DFT results

We ran r²SCAN+rVV10 on Ag(AsF6)2 in P-1 and found that its C11 is 30.2 GPa, its C12 is 12.4 GPa, its C13 is 16.8 GPa, its C22 is 57.4 GPa, its C23 is 16.1 GPa and its C33 is 40.3 GPa. We ran r²SCAN+U on Cr₂FeBaO₈ in No. 2 and found that its C11 is 44.9 GPa, its C12 is -9.4 GPa, its C13 is 20.5 GPa, its C22 is 44.5 GPa, its C23 is 21.7 GPa and its C33 is 71.0 GPa. We ran r²SCAN+rVV10 on Tl4ZrS4 in P-1 and found that its C45 is -0.5 GPa, its C46 is -1.8 GPa and its C56 is -1.1 GPa. When Ru₂Sb₂O₇ in No. 227 is calculated with DFT-r2SCAN, the C11 is 342 GPa, the C12 is 99.7 GPa and the C44 is 115 GPa.